With HSE06, we obtain for a missing Sr atom in S5 Se1 Sr6 [C2/m, no. 12] (8j site at (0.25, 0.33, 0.75)) a transition level above valence band (+2/-2) of 0.84 eV and a transition level below conduction band (+2/-2) of 2.51 eV.

With r2SCAN, we obtain for K2 O12 Se4 Zn3 [C2/c, no. 15] a gap slope with pressure of -32.0 meV/GPa, a calculated gap slope with log volume of 0.98 eV, a calculated least direct gap slope with log volume of 1.10 eV and a hydrostatic bulk modulus of 30.7 GPa.

With r2SCAN+rVV10, we obtain for Al1 Cl5 Pb1 [C2/c, no. 15] a formation energy of -1.6 eV/atom.

Calculations on C4 Ca1 La2 Ru1 [C2/m, no. 12] with r2SCAN yield a states at the Fermi level per eV per atom of its element (Ca 3d) of 0.14, a states at the Fermi level per eV per atom of its element (La 5d) of 0.64, a states at the Fermi level per eV per atom of its element (La 4f) of 0.083, a states at the Fermi level per eV per atom of its element (Ru 4d) of 0.60 and a states at the Fermi level per eV per atom of its element (C 2p) of 0.17.

With GAM, we obtain for Al3 Ni2 Ta1 [P4/mmm, no. 123] a volume of 13 Å³/atom.

With DD-RSH-CAM, we obtain for an interstitial Al atom in cubic InP [F-43m, no. 216] a zero phonon line (hole capture at charge +2) of 0.83 eV, a relaxation energy (hole capture at charge +2) of 0.17 eV, a mean phonon energy (hole capture at charge +2) of 27 meV, a lower bound on the Huang Rhys factor (hole capture at charge +2) of 6.2, a classical barrier to nonradiative capture (hole capture at charge +2) of 0.65 eV and an emission peak if radiative (hole capture at charge +2) of 0.66 eV.

Calculations on Cu1 O4 Se1 [Pnma, no. 62] with r2SCAN yield a density of 4.61 g/cm³, an energy above competing phases of -26 meV/atom and a cohesive energy of 3.63 eV/atom.

Calculations on Al3 Ga1 Ti12 [Pmmm, no. 47] with r2SCAN yield a bulk modulus of 112 GPa.

Calculations on Ca2 La2 Pt3 [R-3m, no. 166] with r2SCAN yield a nearest neighbours (La–Pt) of 2.97 Å and a nearest neighbours (Ca–Pt) of 3.04 Å.

With r2SCAN, we obtain for Ga3 La1 Pd1 [Cmcm, no. 63] an elastic constant (C11) of 147 GPa, an elastic constant (C12) of 66.3 GPa, an elastic constant (C13) of 71.3 GPa, an elastic constant (C22) of 155 GPa, an elastic constant (C23) of 62.9 GPa and an elastic constant (C33) of 139 GPa.

With HSE06, we obtain for Al1 Ba1 O6 Ti2 [Cm, no. 8] a magnetic moment of 0.1 μB/atom.

Calculations on B4 Ni1 Tm1 [Pbam, no. 55] with r2SCAN yield an interband ε2 (3 eV) of 10 and an interband ε2 (5 eV) of 8.8.